* NaTlAl2Cl8 (R-3): r2SCAN+rVV10 incompressibility 18 GPa
* YMo2Si2C (P4/mmm): r2SCAN meta-GGA incompressibility 186 GPa
* Ni₁₂GaSi₃ (#123): r2SCAN meta-GGA incompressibility 230 GPa
* ordered La₃Zn₀.₅Cd₁.₅ (#38): DFT (PBEsol) incompressibility 37 GPa
* SbF3 (P212121): r2SCAN meta-GGA incompressibility 13 GPa
* CaSb (P63/mmc): r2SCAN+rVV10 incompressibility 43 GPa
* NbRu₆Al₅ (#71): r2SCAN meta-GGA incompressibility 229 GPa
* Fe3GaAl2 (P4/mmm): DFT-LDA incompressibility 207 GPa
* Ti₃Ir₂ZnGaAl₂ (#38): DFT (PBEsol) incompressibility 168 GPa
* ordered Hf₀.₅Zr₁.₅Cu (#99): r2SCAN meta-GGA incompressibility 117 GPa
* ordered Ta₀.₂₅Nb₀.₇₅As (#5): DFT (PBEsol) incompressibility 181 GPa
* Y₆SnSi₂Te₃ (#12): r2SCAN+rVV10 incompressibility 63 GPa